monoclinic BaCoSiO4 (Cc) | DFT-PBEsol | total magnetic moment: 0.00 μB per formula unit
Tl2Sn2S3 (C2/c) | hybrid DFT (HSE06) | total magnetic moment: 0.00 μB per formula unit